Calculated properties

Within r²SCAN+rVV10 with HSE06 band edges, LaYO₃(100) covered by CaCrO₄(101), coincidence cell 2 is found to have a hole barrier from CaCrO₄ into LaYO₃ of -1.93 eV and an electron barrier from LaYO₃ into CaCrO₄ of -4.73 eV.

Within r²SCAN+rVV10, KPuCl6 (C2/m) is found to have a potassium electric field gradient (V_zz) of -0.47 ×10²¹ V/m², an electric field gradient asymmetry η at the potassium nucleus of 0.05, an absolute value of the nuclear quadrupole coupling constant of potassium of 0.682 MHz and a highest ν_NQR(K) of 0.341 MHz.

Within DFT-r2SCAN, Ag₂PO₄ (No. 70) is found to have a magnetisation μ_0M of 0.13 T and a spin polarization ratio at the Fermi level of -82 %.

Ta2W5Mo (Pbam) was studied in DFT-r2SCAN, where its DOS at the Fermi level equals 0.36 per eV per atom.

Within r²SCAN+U, the random-alloy phase of Ca₀.₁₂₅Sr₀.₈₇₅V₄O₉ (No. 85) is found to have an average magnitude of the local V spin moment (atomic spheres) of 0.70 μB.

Within DFT-r2SCAN, AgPdO(AsO4) (C2/c) is found to have a lightness in the CIE L*a*b* color space of 58, a CIELAB a* of 7, a CIELAB b* of 10 and a C* of 12.

NbTiO₄ (No. 14) was studied in r²SCAN+U, where its Ti 3d electron count per atom (filled states) equals 2.1, its occupied Ti 3d band centre relative to the VBM equals -3.22 eV, its Nb 4d electron count per atom (filled states) equals 2.5, its occupied Nb 4d band centre relative to the VBM equals -6.22 eV, its O 2p electron count per atom (filled states) equals 4.9 and its occupied O 2p band centre relative to the VBM equals -4.79 eV.

TiFeAsO₆ (No. 163) was studied in r²SCAN+U, where its stiffness coefficient c11 equals 384 GPa, its stiffness coefficient c12 equals 170 GPa, its stiffness coefficient c13 equals 119 GPa, its stiffness coefficient c33 equals 268 GPa, its stiffness coefficient c44 equals 98.0 GPa and its stiffness coefficient c15 equals -1.3 GPa.

MoCs₂F₅ (No. 123) was studied in DFT-r2SCAN (remark: not the ground state), where its lowest zone-center optical phonon frequency (negative if imaginary) equals 46.48 cm⁻¹.

Within r²SCAN+U, CoCeO₃ (No. 63) is found to have a T_N of 12 K, a mean-field transition temperature T_MF of 17 K and a spin-wave bandwidth of 4.2 meV.

Within DFT-r2SCAN, Mg2Mn12P7 (P-6) is found to have a computed band gap of 0.0 eV.

ZnIn2S2Se2 (P1) (at 2 GPa) was studied in DFT-HSE06, where its computed band gap equals 2.2 eV.

MoSe₂(0001) covered by Ba₂ZrS₄(110) was studied in r²SCAN+rVV10 with HSE06 band edges, where its hole barrier from Ba₂ZrS₄ into MoSe₂ equals -0.76 eV and its electron barrier from MoSe₂ into Ba₂ZrS₄ equals -0.80 eV.

Within r²SCAN+rVV10, the C₁₄H₂₈Cu₂O₂₀(010) surface (No. 2) (top layer H (out of HO), then H, H (out of H₂O), HO (out of H₂O), O (out of HO) and H) is found to have an occupied surface-state energy relative to the VBM of 0.13 eV and a mean tensile surface stress (τ_11 + τ_22)/2 of 0.5 N/m.

Vac_Hf in HfCu₂Se₃ (No. 12) was studied in r²SCAN with HSE06 band edges (remark: further charges may be stable), where its unpaired-electron count n_unp at a net charge of 0 equals 0.00, its unpaired-electron count n_unp at a net charge of -1 equals 1, its unpaired-electron count n_unp at a net charge of -2 equals 0.00 and its unpaired-electron count n_unp at a net charge of -3 equals 1.

Within r²SCAN with HSE06 band edges, a crystalline NbZrN₂/a-Al₂O₃ stack, interfacial oxygen 2 nm⁻² (remark: a learned potential made the glass; doubtful) is found to have a p-type Schottky barrier height of 3.849 eV.

Within r²SCAN+rVV10, Sn₂Cs₃Br₃Cl₄ (No. 71) is found to have an atomic volume of 38 A^3/atom.

Hf substituting for Cu in chalcopyrite CuInS2 (I-42d) (1 in 8) was studied in DFT-PBEsol (remark: doubtful: the moment doesn't fit the electron count, so bands are partly filled on this k-mesh), where its computed E_LUMO − E_HOMO equals 0.000 eV.

C15 Co₂Nb (No. 227) (double counting: fixed, bands: r2scan, kelvin: 600) was studied in r²SCAN+DMFT at 600 K with a fixed double counting, where its share of the density of states projected onto magnetic ions at the poorer gap edge in dynamical mean-field theory (0 if there is no gap or a wide band sets it) equals 0.00 %.

Holes in ZnH₂C₄O₄ (No. 15) was studied in r²SCAN with spin–orbit coupling (remark: The holes are so heavy that they may hop rather than move in bands, which the calculation assumes), where its S at carrier concentration 1e+18 cm⁻³ and T = 600 K equals 850 μV K⁻¹, its S at carrier concentration 1e+19 cm⁻³ and T = 600 K equals 651 μV K⁻¹, its S at carrier concentration 1e+20 cm⁻³ and T = 600 K equals 453 μV K⁻¹ and its S at carrier concentration 1e+21 cm⁻³ and T = 600 K equals 255 μV K⁻¹.

Within DFT-r2SCAN, Ga₇Sr₂Ge (No. 115) is found to have a free-carrier plasma energy without interband screening of 5.44 eV, a minimum unscreened plasma energy over polarizations of 2.05 eV, an energy of the lowest plasmon mode of 12.97 eV, a solar energy absorption of an opaque layer of 37 %, a daylight transmission at 10 nm thickness of 18 % and a hyperbolic bandwidth of 0.00 eV.

Cd₂PbTl₃F₉ (No. 164) was studied in DFT-r2SCAN, where its conduction-band effective mass parallel to the ab plane equals 1.4 m₀ and its electron m* (∥ c) equals 0.87 m₀.

Within r²SCAN+rVV10, C6H7NO2 (P-1) is found to have an energy above the convex hull of 205 meV atom⁻¹, a cohesion energy of 4.86 eV/atom and a volumetric mass density of 1.52 g/cm^3.

Within DFT-r2SCAN, a-Zr₀.₇₂Hf₀.₂₈O₁.₅₅₆N₀.₂₉₆ (remark: a learned potential made the glass) is found to have a static dielectric constant of 23.967.